DFT results

Compound & Symmetry & Theory & Refractive index from the r2SCAN meta-GGA & r2SCAN birefringence \\
\hline
In3RbO5 & #62 & r²SCAN, on the structure from r²SCANh, of the electrons alone, at long wavelengths & 1.939 & 0.127 \\